Simulation summary

formula  symmetry  theory  remark  relative energy vs. I-42m ordering [meV atom⁻¹]
Cu2CrSe4  Aem2  LDA  doubtful: it includes the strain energy of another functional's geometry  126.9